Calculated properties

* LaEr2In in P4/mmm: MACE-MPA-0 (machine-learned potential) (remark: without LO-TO splitting) top optical phonon 123 cm-1